formula  space group  method  entropy (298.15 K) [J/(mol K)]  observed
TaPt  P4/mmm  PET-OMAD-S (machine-learned potential)  76.66  -
GaAlO3  R-3  PET-OMAD-S (machine-learned potential)  68.50  -
Rb2HgSnTe4  I-42m, tetragonal  PET-OMAD-S (machine-learned potential)  416.16  -
Al3PAsSb  P3m1, trigonal  r2SCAN meta-GGA  159.30  -
HfZrB4  P6/mmm  PET-OMAD-S (machine-learned potential)  84.60  -
HfSiC2  P63mc  DFT (PBEsol)  68.68  -
MgCdO2  R-3m, rhombohedral  r2SCAN meta-GGA  82.40  -
YScO3  R3c  r2SCAN meta-GGA  92.05  -
GaSb  R-3m, rhombohedral  PET-OMAD-S (machine-learned potential)  80.18  GaSb (F-43m): standard entropy 76.1 J/(mol K) (298 K)
CaS2  I4/mcm, tetragonal  PET-OMAD-S (machine-learned potential)  83.40  -
hcp Ru  P63/mmc  r2SCAN meta-GGA  28.02  standard entropy 28.9 J/(mol K) (hcp, 298 K)
TiNiSi4  R-3m, rhombohedral  r2SCAN meta-GGA  126.78  -